Cd<sub>3</sub>Zn<sub>3</sub>S<sub>2</sub>Se<sub>4</sub> (Pm), biaxially strained by +0.8% in the (001) plane; DFT-r2SCAN; m<sub>h</sub>* (harmonic average over directions): 0.340 m_e; strain energy per atom: 0.894 meV/atom; average in-plane normal stress (+ tensile, − compressive): 0.849 GPa
YCuOS (P4/nmm); LDA+U; m<sub>h</sub>* (harmonic average over directions): 0.656 m_e
AgMgSbO<sub>4</sub> (I-4); PBEsol+D3(BJ) (remark: doubtful); m<sub>h</sub>* (harmonic average over directions): 4.540 m_e
Cs2Li2SeTe (P4mm); MVS; m<sub>h</sub>* (harmonic average over directions): 0.916 m_e
open-framework Si (Si24) (Cmcm), +1.6% uniaxial strain along [001], other dimensions held; MS0; m<sub>h</sub>* (harmonic average over directions): 0.338 m_e; strain energy per atom: 2.750 meV/atom; uniaxial stress (tension positive): 2.551 GPa; vs measured: unstrained Si (phase not stated): hole mass 0.16 m_e (smallest effective mass)
Cs<sub>2</sub>Li<sub>3</sub>AgCl<sub>4</sub>I<sub>2</sub> (P1); DFT-PBEsol; m<sub>h</sub>* (harmonic average over directions): 1.704 m_e; G<sub>VRH</sub>: 3.57 GPa; E<sub>VRH</sub>: 9.40 GPa; highest Γ-point phonon frequency of the simulation cell: 478.0 cm⁻¹; mixing energy relative to CsLi<sub>2</sub>Cl<sub>2</sub>I and CsAg<sub>2</sub>Cl<sub>2</sub>I in the P21/m structure: 1.447 meV/atom; Poisson's ratio from the Hill-averaged bulk and shear moduli: 0.316
ordered Cd<sub>0.25</sub>Hg<sub>0.25</sub>Zn<sub>0.5</sub>Te (P-42m); GLLB-SC; m<sub>h</sub>* (harmonic average over directions): 0.135 m_e
CsMg<sub>2</sub>I<sub>5</sub> (C2); GAM (remark: doubtful); m<sub>h</sub>* (harmonic average over directions): 2.648 m_e
Rb<sub>2</sub>K<sub>2</sub>ZnBi<sub>2</sub> (R-3m); N12; m<sub>h</sub>* (harmonic average over directions): 1.297 m_e; G<sub>VRH</sub>: 4.78 GPa; E<sub>VRH</sub>: 12.34 GPa; second-order elastic constant C<sub>11</sub>: 17.84 GPa; second-order elastic constant C<sub>12</sub>: 6.24 GPa
SnGe3Se3Te (Pm), +2.25% shear strain between [010] and [100]; rev-vdW-DF2; m<sub>h</sub>* (harmonic average over directions): 0.346 m_e; strain energy per atom: 1.443 meV/atom; shear stress component: 0.796 GPa
Mg<sub>2</sub>LuSbO<sub>6</sub> (C2/m); DFT-r2SCAN (remark: doubtful); m<sub>h</sub>* (harmonic average over directions): 2.283 m_e
Na<sub>2</sub>ZrO<sub>3</sub> (sodium metazirconate) (Cmmm); DFT (LDA) (remark: doubtful); m<sub>h</sub>* (harmonic average over directions): 1.273 m_e
Hf<sub>6</sub>N<sub>6</sub>TeS<sub>2</sub> (P-31m); DFT-HSE06 (remark: doubtful); m<sub>h</sub>* (harmonic average over directions): 0.508 m_e
HgP<sub>2</sub> (Cm); MS-PBEl; m<sub>h</sub>* (harmonic average over directions): 1.609 m_e
YInPt2O7 (Imma); HISS (remark: doubtful); m<sub>h</sub>* (harmonic average over directions): 1.482 m_e
Mg3AsCl3 (Pm); DFT-PBEsol; m<sub>h</sub>* (harmonic average over directions): 0.503 m_e; G<sub>VRH</sub>: 6.78 GPa; E<sub>VRH</sub>: 17.92 GPa; Poisson's ratio from the Hill-averaged bulk and shear moduli: 0.322; polycrystalline longitudinal sound velocity: 3.487 km/s
rocksaline MgWN<sub>2</sub>, biaxially strained by +1% in the (0001) plane; mBJ; m<sub>h</sub>* (harmonic average over directions): 0.397 m_e
Ag<sub>2</sub>MgC<sub>2</sub>O<sub>6</sub> (R-3), in the unit cell of Na<sub>2</sub>MgC<sub>2</sub>O<sub>6</sub>; DFT-PBEsol (remark: doubtful); m<sub>h</sub>* (harmonic average over directions): 3.490 m_e
C<sub>22</sub>H<sub>14</sub>N<sub>2</sub>O<sub>2</sub>S (C2/c); rVV10 (remark: doubtful); m<sub>h</sub>* (harmonic average over directions): 6.877 m_e
MgGa<sub>2</sub>Te<sub>4</sub> (I-4); DFT-r2SCAN; m<sub>h</sub>* (harmonic average over directions): 0.344 m_e; G<sub>VRH</sub>: 16.83 GPa; E<sub>VRH</sub>: 42.43 GPa; second-order elastic constant C<sub>11</sub>: 43.39 GPa; second-order elastic constant C<sub>12</sub>: 17.87 GPa; second-order elastic constant C<sub>13</sub>: 24.99 GPa
ordered MgSiAs<sub>0.5</sub>P<sub>1.5</sub> (C2); DFT-r2SCAN; m<sub>h</sub>* (harmonic average over directions): 0.344 m_e; G<sub>VRH</sub>: 36.77 GPa; E<sub>VRH</sub>: 95.05 GPa; highest Γ-point phonon frequency of the simulation cell: 475.4 cm⁻¹; mixing energy relative to MgSiP<sub>2</sub> and MgSiAs<sub>2</sub> in the I-42d structure: 2.718 meV/atom; Poisson's ratio from the Hill-averaged bulk and shear moduli: 0.293
Na<sub>2</sub>AgTlF<sub>6</sub> (R3); vdW-DF3-opt1 (remark: doubtful); m<sub>h</sub>* (harmonic average over directions): 6.233 m_e
CuGaSi<sub>2</sub>O<sub>6</sub> (R3), pressurized to 20 GPa; DFT-HSE06 (remark: doubtful); m<sub>h</sub>* (harmonic average over directions): 3.923 m_e
Zn<sub>2</sub>GaPN<sub>4</sub> (I-4); DFT-r2SCAN; m<sub>h</sub>* (harmonic average over directions): 1.009 m_e; G<sub>VRH</sub>: 110.0 GPa; E<sub>VRH</sub>: 278.9 GPa; second-order elastic constant C<sub>11</sub>: 298.1 GPa; second-order elastic constant C<sub>12</sub>: 140.8 GPa
ordered Ba<sub>0.5</sub>Ca<sub>0.5</sub>Mg<sub>2</sub>As<sub>2</sub> (Cmme); r2SCAN+D3(BJ) (remark: doubtful); m<sub>h</sub>* (harmonic average over directions): 0.431 m_e
AlBNP (C2/m); DFT-r2SCAN; m<sub>h</sub>* (harmonic average over directions): 0.716 m_e
Rb4AuBr3 (Cmmm); DFT-PBEsol (remark: doubtful); m<sub>h</sub>* (harmonic average over directions): 3.904 m_e
CuAgSc<sub>2</sub>S<sub>3</sub>Te (Cm), in the unit cell of CuAgAl<sub>2</sub>S<sub>3</sub>Te; DFT-r2SCAN; m<sub>h</sub>* (harmonic average over directions): 0.924 m_e
ordered W<sub>0.75</sub>Mo<sub>0.25</sub>O<sub>3</sub> (I4mm), pressurized to 12 GPa; mTASK (remark: doubtful); m<sub>h</sub>* (harmonic average over directions): 1.486 m_e
Sn<sub>6</sub>As<sub>5</sub>P (Cm); r2SCAN+rVV10 (remark: doubtful: the gap is so narrow that the bands may be inverted); m<sub>h</sub>* (harmonic average over directions): 0.164 m_e
RbYIn2Cl6 (R3); DFT-PBEsol; m<sub>h</sub>* (harmonic average over directions): 1.758 m_e
K<sub>2</sub>Na<sub>2</sub>HfTe<sub>4</sub> (C222); DFT-PBEsol; m<sub>h</sub>* (harmonic average over directions): 0.834 m_e